DFT results

PBEsol+DMFT gives alpha-AuTi a largest screened d-shell local moment in the paramagnetic phase of 0.081 Bohr magnetons, a largest instantaneous d-electron local moment of 1.660 Bohr magnetons and a quasi-particle mass in units of the bare band mass of 1.154.
MACE-MPA-0 (machine-learned potential) gives CuRh₂Ti₃ in P3̄m1, no. 164 an incompressibility of 163 GPa.